Calculated properties

orpiment (As2S3) (space group P21/c) by r2SCAN+D3(BJ) => cell volume V (Z = 4) 472.3 Å³
CoGaNbO6 (space group P2/c) by r2SCAN+U => cell volume V 192.2 Å³, number of atoms in the cell 18
K1 Sb1 Te2 Zr2 (space group P-3m1) by r2SCAN+rVV10 => cell volume V (Z = 1) 174.1 Å³
Al2 As1 Bi3 In2 (space group R3m) by optB88-vdW => cell volume V (hexagonal axes, Z = 3) 811.2 Å³